When MgPd₂ (Pnma, No. 62) is calculated with DFT (r2SCAN), the phonon energy below which half of the resistivity at 77 K lies is 12 meV. When Zr₄AlC₂ (Cmcm, No. 63) is calculated with DFT (r2SCAN), the phonon energy below which half of the resistivity at 77 K lies is 17 meV. We ran PBEsol+SOC on Hf₂TiN (Immm, No. 71) and found that its phonon energy below which half of the resistivity at 77 K lies is 15 meV. We ran PBEsol+SOC on Hf₂S (dihafnium sulfide) (P6₃/mmc, No. 194) and found that its phonon energy below which half of the resistivity at 77 K lies is 12 meV. We ran DFT (r2SCAN) on Hf₂AlN MAX phase and found that its phonon energy below which half of the resistivity at 77 K lies is 17 meV. When Ni2GeSi (P21/m) is calculated with DFT (r2SCAN), the phonon energy below which half of the resistivity at 77 K lies is 16 meV. We ran PBEsol+SOC on Sc3PtAl3Ge2 (P-62m) and found that its phonon energy below which half of the resistivity at 77 K lies is 16 meV. When Zr₃AlC (Cmcm, No. 63) is calculated with DFT (r2SCAN), the phonon energy below which half of the resistivity at 77 K lies is 16 meV. When CaIrSn₂ (Cmcm, No. 63) is calculated with DFT (r2SCAN), the phonon energy below which half of the resistivity at 77 K lies is 12 meV. When ZrCu₂P₂ (P-3m1, No. 164) is calculated with DFT (r2SCAN), the phonon energy below which half of the resistivity at 77 K lies is 16 meV. When CaPd₂P₂ (I4/mmm, No. 139) is calculated with DFT (r2SCAN), the phonon energy below which half of the resistivity at 77 K lies is 10 meV. We ran DFT (r2SCAN) on β-tantalum metal (P-42₁m, No. 113) and found that its phonon energy below which half of the resistivity at 77 K lies is 12 meV. When Zr₃Rh (Cmcm, No. 63) is calculated with DFT (r2SCAN), the phonon energy below which half of the resistivity at 77 K lies is 12 meV. When WMo₃ (Fm-3m, No. 225) is calculated with DFT (r2SCAN), the phonon energy below which half of the resistivity at 77 K lies is 22 meV. When Co₂PdTe₄ (Fd-3m, No. 227) is calculated with PBEsol+SOC, the phonon energy below which half of the resistivity at 77 K lies is 11 meV.